Simulation summary

With MACE-MPA-0 (machine-learned potential), we obtain for Co1 Cu1 Mo6 (space group Pm-3, no. 200) a unit cell volume (8 atoms) of 119.4 Å³.